DFT (r2SCAN) run on rhombohedral boron carbide (No. 166), at 600 K finished: frequency below which phonons contribute 50% of κ_L in 100 nm grains = 272 cm^-1, frequency below which phonons contribute 90% of κ_L in 100 nm grains = 554 cm^-1